DFT results

Rb2TeS2 [Cmc21]
functional: r2SCAN+rVV10 shifted to the HSE06 gap
theoretical offset of the absorption onset above the band gap: 0.08 eV
direct absorption edge (α = 10 μm⁻¹): 2.54 eV
direct absorption coefficient at 589 nm: 2.1 per μm
ideal solar cell efficiency for a 0.5 μm thick absorber with direct absorption only: 21.0 %

F2 I2 Pb1 Rb2 [I4/mmm]
functional: r2SCAN+rVV10
valence-band hole effective mass within the ab plane: 1.3 m0
mh* (∥ c): 23 m0

ScBe2C2 [P-3m1]
functional: r²SCAN
magnetic moment: 0.00 μ_B/atom

Ba1 F1 Sb1 Te2 [P4/nmm]
functional: r2SCAN+rVV10
main component Vzz of the EFG tensor at Ba: 4.27 ×10²¹ V/m²
electric field gradient asymmetry η at the barium nucleus: 0.00
magnitude of e²qQ/h at the Ba site: 24.3 MHz
maximum barium nuclear quadrupole resonance (NQR) frequency: 12.2 MHz
main component Vzz of the EFG tensor at Sb: -9.18 ×10²¹ V/m²
electric field gradient asymmetry η at the antimony nucleus: 0.00